Computed values

1. cubic ceria(110)/rhombohedral strontium cyanamide (01-12): r2SCAN+rVV10 work of separation 1.55 J/m², shortest distance across 2.51 Å, interface dipole -0.336 eV
2. BaBiSe₃ (P-1): r2SCAN meta-GGA (remark: doubtful: it includes the strain energy of another functional's geometry) energy of formation -1.03 eV per atom
3. AgMg₂AlSe₄(101) slab (I-42m), half a plane of Ag termination above Se, from the bulk band edges: HSE06 hybrid DFT surface ionization energy 6.46 eV
4. RbPt2S3 (R-3m), Se on S's site, in the growth that favours it most: r2SCAN with HSE06 band edges formation energy with Fermi level in mid gap 0.06 eV
5. SrMgVF₆ (P-31c): r2SCAN+U other spins edge below the valence band top 5.22 eV, other spins edge above the conduction band bottom 0.23 eV
6. film of cubic ScPtSb(100) on tetragonal K₂MgH₄(001): r2SCAN+rVV10 with HSE06 band edges valence offset (film less substrate) 2.93 eV, conduction offset (film less substrate) -0.90 eV
7. Y₂MnNi₃Ga₄ (P-4m2): r2SCAN meta-GGA shear modulus 35.9 GPa, Young's modulus 96.9 GPa, Poisson ratio 0.35, density 6.90 g/cm³, hydrostatic bulk modulus 109 GPa, universal anisotropy index 0.83
8. Sr₄CuAu (P4/mmm): GGA-PBEsol lowest optical phonon at the zone centre (negative if imaginary) 23.66 cm⁻¹
9. LuAu₄In (Cmmm): GGA-PBEsol resistivity at 300 K 15.3 μΩ cm
10. gadolinium diboride in contact with O-terminated diamond(110): r2SCAN with HSE06 band edges (remark: this method failed its lab check; 4f levels left out) electron barrier 2.40 eV, hole barrier 2.89 eV
11. IrPt₂ (P6₃/mmc): r2SCAN meta-GGA mean ε2 of the transitions between bands from 800 to 2500 nm 90.4, mean absorption of a small sphere in water from 700 to 1350 nm 1.6 μm² per μm³, mean absorption of a small sphere in water from 400 to 700 nm 9.8 μm² per μm³
12. YMnCo₂B₂ (P6/mmm): r2SCAN meta-GGA volume 11.2 Å³ per atom
13. YVFe4 (F-43m): r2SCAN meta-GGA bulk modulus 117 GPa
14. Cu₂InGaS₄ (I-4), In vacancy defect (Vac_In): HSE06 hybrid DFT (remark: further charges may be stable) transition level above valence band (-1/-2) 0.80 eV, transition level below conduction band (-1/-2) 0.87 eV, transition level above valence band (-2/-3) 1.18 eV, transition level below conduction band (-2/-3) 0.49 eV
15. ZrTeO₅ (C2/c), mobile holes (h⁺): HSE06 with spin–orbit coupling Seebeck coefficient at 300 K (doping 1e+18 per cm³) 591 μV/K, Seebeck coefficient at 300 K (doping 1e+19 per cm³) 393 μV/K, Seebeck coefficient at 300 K (doping 1e+20 per cm³) 204 μV/K, Seebeck coefficient at 300 K (doping 1e+21 per cm³) 64 μV/K
16. Bi2SnSe4 (Cmcm): r2SCAN+rVV10 mean electron mass 0.18 electron masses
17. CaLa₂YRh (P4/mmm): r2SCAN meta-GGA permittivity at 633 nm (ε1) -3.9, permittivity at 633 nm (ε2) 15
18. RbScCr2O8 (C2/m): r2SCAN meta-GGA static permittivity 8.9
19. VPO₅ (P4/nmm), two-dimensional crystal, 2 layers thick: DFT-LDA cleavage energy 0.48 J/m²
20. MgCo₂F₆ (R3): r2SCAN+U switching barrier upper bound 208 meV/atom
21. Ba₆Zn₅Ga (Cmmm): r2SCAN meta-GGA colour CIELAB (L*) 83, colour CIELAB (a*) -2, colour CIELAB (b*) -3, colour CIELAB (C*) 4
22. Mg2OSe (Pmmn), Li on Mg's site, site 2a at 0.25 0.25 0.17, in the growth that favours it most: r2SCAN with HSE06 band edges formation energy with Fermi level at valence band top (charge 0) 1.28 eV, formation energy with Fermi level at valence band top (charge -1) 1.33 eV
23. UMnO₄ (Imma), neutral antisite Mn on the U sublattice (Mn_U), 24-site supercell: GGA-PBEsol computed gap between filled and empty levels 0.000 eV
24. BaNiIrZn (R3m): r2SCAN meta-GGA states at Fermi level with spin-orbit coupling 0.62 per eV per atom